DFT results

When CuI (space group P3m1) is calculated with r²SCAN+D3(BJ), the unit cell volume (12 atoms) is 313.1 Å³. When CaHfIrAl (space group F-43m) is calculated with vdW-DF-C09, the conventional cell volume (16 atoms) is 281.0 Å³.